Computed values

* LaSc$_{2}$NiIr$_{2}$Sn$_{3}$ in Amm2: r²SCAN calculated band-gap energy 0.00 eV
* Ni2ZnSb in Fm-3m, (111) surface, no spin: r²SCAN γ$_{surf}$ 0.92 J/m^2
* Hf$_{6}$IrN in P-1: r²SCAN average atomic basin volume of hafnium from Bader analysis 17.9 Å³, average atomic basin volume of iridium from Bader analysis 30.5 Å³, average atomic basin volume of nitrogen from Bader analysis 11.4 Å³
* ordered Ga$_{0.25}$Al$_{0.75}$As in P-43m: r²SCAN fixed-lattice dE_VBM/dT at 300 K 0.19 meV/K, ZPR_v at fixed lattice constants 36 meV, fixed-lattice ΔE$_{VBM}$(300 K) 75 meV
* CuIn5 in I4/mcm: r²SCAN bare plasma frequency ω$_{pl}$ 6.34 eV, root-mean-square Fermi velocity 10.1 ×10⁵ m/s, ρλ 13.2 ×10⁻¹⁶ Ω m², smallest intraband plasma frequency 5.65 eV, maximum plasma frequency 7.53 eV, figure of merit ρλ along the optimal transport axis 9.64 ×10⁻¹⁶ Ω m²
* TiNb$_{3}$In in C2/m: r²SCAN ε$_{2}$ at 3 eV excluding the intraband (Drude) term 19, ε$_{2}$ at 5 eV excluding the intraband (Drude) term 11
* HfPd in Cmcm: r²SCAN ε$_{1}$ at 633 nm -2.8, imaginary part of the dielectric function at 633 nm 17
* LiO (0001) (P6$_{3}$/mmc) on InNbO$_{4}$ (010) (P2/c): r2SCAN+rVV10 work per unit area to separate the interface into two free surfaces 0.97 J/m^2, minimum distance across the interface d$_{min}$ 1.85 Å, potential step due to the interface dipole -1.64 eV
* La2Ag4Zn3Al in P-4m2: r²SCAN unscreened plasma energy of the conduction electrons 4.09 eV, lowest principal unscreened plasma frequency 3.19 eV, lowest volume plasmon energy E$_{p}$ 11.24 eV, plasmonic figure of merit −ε′/ε″ at 633 nm 0.75, α$_{s}$ (opaque sample) 30 %, T$_{vis}$ of a 10 nm film 33 %
* Mg$_{5}$Ag$_{6}$Sn in Cmmm: r²SCAN V/N 18.4 Å³ per atom
* TiSnO4 in Cm, neutral O vacancy, site 2a at 0.91 0 0.19, O-rich: r²SCAN formation energy without structural relaxation 5.48 eV, net magnetic moment change Δμ 0.0 Bohr magnetons
* baddeleyite-type hafnia, hydrogen interstitial defect complexed with hafnium-site calcium: HSE binding energy E$_{b}$ for Fermi level in the middle of the gap (positive = bound) 0.88 eV, binding energy E$_{b}$ for Fermi level at the conduction band minimum (positive = bound) -0.20 eV
* VFe$_{4}$Au in F-43m: r²SCAN CIE 1976 lightness 80, CIE 1976 a* coordinate -2, CIE 1976 b* coordinate 0.00, chroma (C*$_{ab}$) 2
* Y$_{2}$MgVO$_{6}$ in P2$_{1}$/c, (001) facet, terminated by Y$_{2}$O$_{2}$ over 2 O, from the bulk band edges: r2SCAN+U surface ionization potential (IP) 3.42 eV
* R-3c Cr2O3(0001) on P63mc CuI(0001)B, fit 2: r2SCAN+rVV10 work per unit area to separate the interface into two free surfaces 0.575 J/m^2, minimum distance across the interface d$_{min}$ 1.99 Å, potential step due to the interface dipole -0.683 eV
* Y$_{2}$NiAu in Amm2: r²SCAN CIE 1976 lightness 81, CIE 1976 a* coordinate -3, CIE 1976 b* coordinate 5, chroma (C*$_{ab}$) 6